DFT results

SevenNet-l3i5 (machine-learned potential) gives manganese ditelluride (space group Pa-3) a volume of the conventional unit cell (12 atoms) of 299.9 Å³.
DFT-PBEsol predicts that the Co-Ni-In compound CoNi2In3 (space group P4/mmm) has a unit cell volume of 88.83 Å³ and a number of formula units Z of 1.
DFT-r2SCAN predicts that ThCoNiH2 (thorium cobalt nickel hydride) (space group P6_3/mmc) has a unit-cell volume of 117.4 Å³, a number of atoms in the cell of 10 and a volume per atom of 11.74 Å³.
PET-OMat-S+D3(BJ) (machine-learned potential) predicts that CaAl2ZrO6 (calcium aluminum zirconium oxide) (space group P4/mmm) has a unit-cell volume (10 atoms) of 97.94 Å³.
DFT-r2SCAN gives the Ru-Zr-Sn compound Ru2ZrSn (space group P4/mmm) a unit cell volume (Z = 1) of 66.60 Å³.
r2SCAN+U predicts that Cs2KCoF6 (cesium potassium cobalt fluoride) (space group P-1) has a cell volume V of 374.6 Å³ and a number of atoms in the cell of 20.
DFT-HSE06 predicts that gallium(III) iodate (space group P6_3) has a volume of the unit cell (26 atoms) of 390.5 Å³.
r2SCAN+rVV10 predicts that Bi2TeS2 (space group R3m) has a volume of the unit cell (hexagonal axes) of 432.0 Å³ and a number of atoms in the cell of 15.